First-principles data

We ran r2SCAN+rVV10 on LaYO3(100) (Pnma) on a GeTe(11-20) (R3m) substrate and found that its interface separation energy is 1.17 J/m2, its shortest interfacial contact distance is 1.89 angstrom and its interface dipole (ID) is -1.80 eV. When orthorhombic KAuS5(0 1 0) (space group Ibam) (top layer a half-occupied layer of K, then AuS2, from the bulk band edges) is calculated with r²SCAN, the surface ionisation energy is 4.53 eV. When tetragonal VMnAl (space group P4/nmm) is calculated with r²SCAN, the plasma frequency is 3.64 eV, the √⟨v_F²⟩ is 3.43 ×10⁵ m/s, the resistivity–mean free path product (ρλ) is 14.1 ×10⁻¹⁶ Ω m², the ωp,min is 2.37 eV, the largest intraband plasma frequency is 4.14 eV and the best-axis ρλ is 11.0 ×10⁻¹⁶ Ω m². We ran r²SCAN on the lithium–nitrogen complex (Li_i–N_O) in low quartz (SiO2) (remark: the host may rearrange around N_O–Li_i(-2); some electrons of N_O–Li_i(-2) may be the host's own) and found that its transition level ε(0/2−) measured from the VBM is 6.72 eV. When orthorhombic MnRh6Ga5 (space group Cmmm) is calculated with r²SCAN, the distance between the nearest rhodium and gallium atoms is 2.57 angstrom and the distance between the nearest manganese and rhodium atoms is 2.63 angstrom. We ran HSE06 on monoclinic CaAl2O4 (space group P2_1/m) and found that its calculated minimum direct band gap is 6.95 eV. We ran r²SCAN on orthorhombic Mg6Ag5Sn (space group Immm) and found that its resistivity–mean free path product along the worst axis is 15.7 ×10⁻¹⁶ Ω m². When BaAg2HfSe4 (space group I222) is calculated with HSE06, the calculated band gap is 1.46 eV. When hexagonal Zr5Sb3 (space group P6_3/mcm) is calculated with r²SCAN, the EFG Vzz (Sb) is 8.08 ×10²¹ V/m², the EFG asymmetry parameter η at the Sb site is 0.87, the unsigned quadrupole coupling constant (QCC) of Sb is 106 MHz and the highest Sb NQR frequency is 28.7 MHz. We ran r²SCAN on tetragonal Ba2TiO4 (space group I4/mmm) and found that its compression modulus is 114 GPa. When tetragonal Ca2RhN2 (space group I4/mmm) is calculated with r²SCAN, the distance between the nearest rhodium and nitrogen atoms is 1.86 angstrom and the distance between the nearest calcium and nitrogen atoms is 2.45 angstrom. We ran r²SCAN on tetragonal SrLa5Al8Th2O24(1 0 0) (space group P-4m2) and found that its γ_surf is 1.41 J/m2.